Simulation summary

Cu$_2$HfRuS$_5$ (R3m)
functional: r2SCAN+rVV10
remark: the magnetic order is undecided
total spin moment: 0.17 μB per formula unit

CeNiSn (F$\bar{4}$3m)
functional: GGA-PBE
total spin moment: 0.00 μB per formula unit

In$_2$GeSe (R$\bar{3}$m)
functional: r2SCAN+rVV10
total spin moment: 0.00 μB per formula unit

Hf$_4$FeIr$_3$ (I4/mmm)
functional: BLYP+SOC
total spin moment: 1.23 μB per formula unit